r2SCAN gives Rb2Pd(IO3)6 (#148) a mean atoms-in-molecules (AIM) basin volume for Rb of 24.7 Å3, a mean atoms-in-molecules (AIM) basin volume for Pd of 10.9 Å3, a mean atoms-in-molecules (AIM) basin volume for I of 16.6 Å3 and a mean atoms-in-molecules (AIM) basin volume for O of 15.2 Å3.
r2SCAN gives a single manganese impurity atom in WCoP (#62) (remark: it replaces W; with a chemical potential of 0.0 eV for the replaced atom) an enthalpy of dissolution of the solute from its elemental form of -0.66 eV.
r2SCAN gives NiRh6Cu (#12) a magnetization M of 0.26 Bohr magnetons per atom.
r2SCAN predicts that BeSiAsP (#9) has an effective static dielectric constant seen by a point charge of 10.3.
r²SCAN+U gives Sr5Cr3O12F (#4) an E_hull of 0.0 meV/atom and a D_calc of 4.19 g/cc.
r2SCAN gives Gd2SiO5 (#14) an enthalpy of formation of -3.57 eV/atom.
HSE06 predicts that Sr2CoTeO6 (#2) has an electronic contribution to the dielectric constant of 3.80, a refractive index (RI) of 1.95, a birefringence Δn of 0.014, a reflectivity below the band gap of 0.104 and an electronic polarizability of 14.5 Å³ per formula unit.
r2SCAN predicts that Sr2MnPd3Sb4 (#115) has a number of electrons in occupied 3d states per Mn atom of 5.5, a normalized first moment of the occupied Mn 3d projected density of states about EF of -3.44 eV, a number of electrons in occupied 4d states per Pd atom of 9.4, a normalized first moment of the occupied Pd 4d projected density of states about EF of -3.24 eV, a number of electrons in occupied 5s states per Sb atom of 1.7 and a normalized first moment of the occupied Sb 5s projected density of states about EF of -9.62 eV.
vdW-DF3-opt1 predicts that Au4CuBi4 (I-42m) (at 6 GPa) has a mean density of states in a window of roughly ±0.2 eV centred on EF of 0.446 states/eV per atom.
r²SCAN+D3(BJ)-ATM predicts that Ca4TeSF4 (C2/m) (on the lattice of Ca4SeSF4) has a calculated smallest direct gap of 2.639 eV.
r2SCAN gives Sr2Pd3AgAs4 (P-4m2) a spectral width of the hyperbolic regime of 0.00 eV and a mean imaginary part of the interband dielectric function from 800 to 2500 nm of 37.
r²SCAN+rVV10 gives Fr6SnCl8 (#148) a minimum Sn–Cl interatomic distance of 2.86 Å and a minimum Fr–Cl interatomic distance of 3.49 Å.
HSE06 predicts that an As substitutional on O (AsO) (2-fold site) in Rb3NaW2O8 (#164) (1 of 16 replaced) has a net spin magnetic moment per cell of 1 Bohr magnetons and a max. atomic spin moment ms of 0.366 Bohr magnetons.
r²SCAN+rVV10 with HSE06 band edges predicts that a Ba substitutional on K (BaK) in K2TeI6 (#14) (remark: further charges may be stable) has an unpaired electron number in the q = +1 state of 0.00 and an unpaired electron number in the q = 0 state of 1.
r²SCAN+rVV10 gives SmTbNBr3 (#12) (remark: 4f levels left out) a calculated VBM–CBM gap of 2.02 eV.
r2SCAN gives Nb3V3Rh2 (#155) a minimum Nb–V interatomic distance of 2.48 Å and a minimum V–Rh interatomic distance of 2.73 Å.